[r2SCAN+rVV10 with HSE06 band edges] 1L-tin diselenide/1L-ZrSSe (remark: this method failed a lab check: barrier for holes): band offset VBM(bottom layer) − VBM(top layer) = 0.203 eV